Calculated properties

Crystal, Symmetry, Case, Method, Result
Li2CN2, I4/mmm, at 300 K, DFT-r2SCAN, CV 2.30 MJ/(m³ K)
BaPt(PO4)2, #12, temp. 300 K, DFT-r2SCAN, CV 2.03 MJ/(m³ K)
BaFeSi4O10, #18, temp. 300 K, r²SCAN+U, CV 1.92 MJ/(m³ K)
K2Al2Sb2O7, #164, temp. 300 K, DFT-r2SCAN, CV 1.84 MJ/(m³ K)
GaPO4, #20, temp. 300 K, DFT-r2SCAN, CV 1.90 MJ/(m³ K)
double perovskite LiSr2ReO6, #87, temp. 300 K, DFT-r2SCAN, CV 2.67 MJ/(m³ K); force from third-order IFCs as % of that from second-order IFCs at classical thermal displacements 16
SnV4O12, #5, temp. 300 K, DFT-r2SCAN, CV 2.01 MJ/(m³ K)
KBe2B3O7, #15, temp. 600 K, DFT-r2SCAN, CV 3.12 MJ/(m³ K)
CaB12H12, C2/c, at 300 K, DFT-r2SCAN, CV 1.59 MJ/(m³ K)
GaPO3S, P1, at 300 K, DFT-r2SCAN, CV 1.71 MJ/(m³ K)
TiSnO4, #109, temp. 300 K, DFT-r2SCAN, CV 2.75 MJ/(m³ K); force from third-order IFCs as % of that from second-order IFCs at classical thermal displacements 14
NbP4O12, C2/c, at 300 K, DFT-r2SCAN, CV 1.95 MJ/(m³ K)